Simulation summary

At the the learned potential PET-MAD (on structures that it relaxed and DFT didn't) level, La2Mg3Al (space group P4332) (ion: H, by: interstitial) shows a migration barrier for interstitial H, by a learned potential of 0.23 eV and a migration barrier for interstitial H in all three directions, by a learned potential of 0.23 eV.